Calculated properties

monoclinic C14H19NO in Pc / r2SCAN+rVV10 / hull distance 147 meV atom⁻¹ / cohesive energy (E_coh) 4.69 eV atom⁻¹ / mass per unit volume 1.26 g/cm^3
rhombohedral In1 La4 Zn2 in R-3m / r²SCAN / lanthanum 5d occupation number per atom 2.4 / occupied La 5d band center relative to the Fermi level -1.33 eV / lanthanum 4f occupation number per atom 0.1 / occupied La 4f band center relative to the Fermi level -0.85 eV / zinc 3d occupation number per atom 9.9 / occupied Zn 3d band center relative to the Fermi level -7.15 eV
cubic Al1 Co1 Ni1 V1 in F-43m / r²SCAN / V/N 12.0 Å³/atom
RuGe in Pnma / r²SCAN / unscreened Drude plasma frequency ħω_p 3.33 eV / minimum principal-axis bare plasma energy ħω_p,min 3.10 eV / lowest plasmon energy ħω_pl 21.23 eV / solar absorptance α_s (opaque) 50 % / T_vis of a 10 nm film 23 % / spectral width of the indefinite-permittivity range 0.00 eV
monoclinic NiP2(20-1) in C2/c, outermost layer P, subsurface Ni, from the bulk band edges / HSE06 / surface ionization potential 5.74 eV
Ca2AmNbO6 in Pc / r²SCAN / effective density of states in the valence band at 300 K 4.4e+20 per cm³ / energy offset ΔE to the next same-spin valence band 0.00 eV / ΔE to VB top of opposite spin 1.90 eV
1T-HfSe2, uniaxial strain ε = +4.5% along [1-100] / rev-vdW-DF2 / calculated energy gap 0.34 eV; vs observed: HfSe2 (P-3m1): band gap 1.13 eV (n-type)
monoclinic Ca1 F12 Sb2 in C2 / r2SCAN+rVV10 / hull distance 7 meV atom⁻¹ / cohesive energy (E_coh) 4.10 eV atom⁻¹ / mass per unit volume 4.03 g/cm^3 / formation energy per atom including spin-orbit coupling -2.869 eV atom⁻¹
orthorhombic Au9 Ca3 Pd2 in Immm / r²SCAN / unscreened Drude plasma frequency ħω_p 4.15 eV / minimum principal-axis bare plasma energy ħω_p,min 3.73 eV / quasi-static Q_LSPR (−ε_1/ε_2) at 633 nm 0.19 / solar absorptance α_s (opaque) 39 % / T_vis of a 10 nm film 32 % / spectral width of the indefinite-permittivity range 0.00 eV
junction between CdTe and Cd0.6875Mg0.3125Se0.125Te0.875 (substrate: CdTe(001)) / HSE06 + spin-orbit coupling / conduction-band offset (second layer minus the first layer) 0.113 eV / valence-band offset (first layer minus the second layer) 0.199 eV / calculated band gap E_g of the first layer 1.266 eV / calculated band gap E_g of the second layer 1.578 eV
TiNbGe2As2 in P4mm / TPSS / V/N 16.6 Å³/atom
orthorhombic C1 Cu1 N1 S1 in Pbca / OFR2 / heat of formation 0.18 eV atom⁻¹